[DFT-r2SCAN] monoclinic Y6C3Cl5 (C2/m): conventional cell volume = 595.0 Å³, number of atoms in the cell = 28, volume per atom = 21.25 Å³
[DFT-r2SCAN] orthorhombic PbPdSr (Pnma): conventional cell volume = 312.5 Å³, number of formula units Z = 4
[DFT-r2SCAN] hexagonal Os3Th7 (P6_3mc): conventional cell volume (20 atoms) = 551.4 Å³
[DFT-PBEsol] rhombohedral AuSmO2 (R-3m): conventional cell volume (hexagonal axes, Z = 3) = 206.2 Å³
[DFT-PBEsol] hexagonal silver chloride (P6_3mc): conventional cell volume (Z = 2) = 101.7 Å³
[DFT-r2SCAN] tetragonal zinc silicon nitride (I-42d): conventional cell volume = 163.7 Å³, number of formula units Z = 4
[HSE06+D3] spinel cadmium ferrite (Fd-3m): conventional cell volume (56 atoms) = 650.2 Å³
[DFT-r2SCAN] tetragonal Pt5La2Si2 (P4/mmm): conventional cell volume (9 atoms) = 168.2 Å³, volume per atom = 18.69 Å³
[r2SCANh] orthorhombic GaLaTe2 (Cmcm): conventional cell volume = 531.8 Å³, number of atoms in the cell = 16, volume per atom = 33.24 Å³
[DFT-HSE06] tetragonal Zr2N2S (I4/mmm): conventional cell volume = 203.8 Å³, number of atoms in the cell = 10
[r2SCAN+rVV10] tetragonal ZnCd4Te5 (I-4): conventional cell volume = 663.4 Å³, number of formula units Z = 2
[DFT-r2SCAN] cubic Ga3Ba4Si20 (Pm-3n): conventional cell volume = 1134 Å³, number of atoms in the cell = 54
[r2SCAN+rVV10] monoclinic PuCuRbTe2Se (P2_1/m): conventional cell volume = 386.6 Å³, number of formula units Z = 2, volume per atom = 32.22 Å³
[DFT (LDA)] monoclinic GaFeMnAs (P2_1): conventional cell volume (Z = 2) = 98.27 Å³
[MACE-MPA-0 (machine-learned potential)] TiIn (P-6m2): conventional cell volume (Z = 1) = 40.14 Å³, volume per atom = 20.07 Å³
[DFT-r2SCAN] orthorhombic Ga3Au4Ag2 (Cmce): conventional cell volume = 652.7 Å³, number of atoms in the cell = 36, volume per atom = 18.13 Å³